Calculations on the (001) surface of Be5Te3Se2 in I-4m2 (ending in half a plane of Be over Se, Be and Te) with r²SCAN yield an outward relaxation of surface Be atoms relative to the slab center of -1.13 angstrom. Calculations on the (100) surface of Al2TiO5 in Cmc21 (ending in Al2TiO5 over Al2TiO5) with r²SCAN yield an outward relaxation of surface Al atoms relative to the slab center of -0.15 angstrom and an outward relaxation of surface Ti atoms relative to the slab center of -0.03 angstrom. Calculations on the (011) surface plane of orthorhombic RbCdBr3 in Pnma (Br termination above Cd) with r2SCAN+rVV10 yield an outward relaxation of surface Br atoms relative to the slab center of 0.36 angstrom. Calculations on the (012) surface plane of triclinic Lu3CuO6 in P-1 (O termination above O and LuO) with r²SCAN yield an outward relaxation of surface O atoms relative to the slab center of -0.09 angstrom. Calculations on the (101) surface plane of tetragonal BeGeSb2 in I-42d (half a plane of Sb termination above Be) with r2SCAN+rVV10 yield an outward relaxation of surface Sb atoms relative to the slab center of -0.11 angstrom. Calculations on the (10-11) surface plane of rhombohedral NaLi3BaB6O12 in R-3 (O termination above Li, B, O, O and 2 O) with r²SCAN yield an outward relaxation of surface O atoms relative to the slab center of -0.06 angstrom. Calculations on the (10-1) surface plane of monoclinic Mn2O(BO3) in P21/c (O (out of Mn2O3B) termination above Mn2O2B (out of Mn2O3B) and O) with r2SCAN+U yield an outward relaxation of surface O atoms relative to the slab center of -0.28 angstrom. Calculations on the (112) surface plane of tetragonal CaZn2Al2 in I4/mmm (Zn termination above CaAl2) with r²SCAN yield an outward relaxation of surface Zn atoms relative to the slab center of -0.16 angstrom.